{"compound": "NiGaSn intermetallic", "space_group": "I4mm, no. 107", "method": "DFT-PBEsol", "volume of the conventional unit cell (6 atoms) [Å³]": 102.2}
{"compound": "VFe2Al", "space_group": "Fm-3m", "method": "SevenNet-l3i5 (machine-learned potential)", "unit cell volume (Z = 4) [Å³]": 185.9, "volume per atom [Å³]": 11.62}